Calculated properties

DFT (r2SCAN) gives rhombohedral YScAsTe [R3m, #160] a formation energy of -1.62 eV/atom. r2SCAN with HSE06 band edges predicts that Li$_{Mg}$ in monoclinic ordered Mg$_{0.5}$Cd$_{0.5}$O [Cm, #8] (Wyckoff position 2a at (0, 0, 0), chemical potentials most favourable to the defect) has a formation energy with Fermi level at valence band top (charge +1) of 1.55 eV, a formation energy with Fermi level at valence band top (charge 0) of 1.57 eV and a formation energy with Fermi level at valence band top (charge -1) of 2.45 eV.